Calculated properties

## Ba5AlI5 in C2/m
r²SCAN+rVV10 results
density of electronic states at εF: 0.27 per eV per atom

## La2O4Sr in Fd-3m, Mg_{La}, Δμ at the growth limit of lowest defect ΔHf
r²SCAN with HSE06 band edges results
remark: further charges may be stable
formation energy for EF in the middle of the band gap: 1.08 eV